Computed values

Task: estimate the DFT (r2SCAN) result for Gd2AuAl6Si4 (R-3m, rhombohedral).
Answer: energy above hull 0.0 meV/atom, cohesive energy 4.41 eV/atom, states at Fermi level 0.25 per eV per atom, unenhanced Sommerfeld coefficient 7.5 mJ/(mol K²), density 5.07 g/cm³ and formation energy with spin-orbit coupling -0.443 eV/atom

Task: estimate the DFT (r2SCAN) result for Sc2Zn3In (Fmmm, orthorhombic).
Answer: energy above hull 24 meV/atom, cohesive energy 2.90 eV/atom, states at Fermi level 0.50 per eV per atom, unenhanced Sommerfeld coefficient 7.02 mJ/(mol K²) and density 6.00 g/cm³